Simulation summary

HSE06 hybrid DFT gives the (100) surface of Ru2CoAl3 (P4/nmm) (6.2 Å film) a net magnetization of 0.21 μB per atom.
r2SCAN meta-GGA predicts that YTeF (P-6m2) has a lowest zone-center optical phonon frequency (negative if imaginary) of 135.8 cm⁻¹ and a c-axis lattice thermal conductivity at 300 K of 5.862 W m-1 K-1.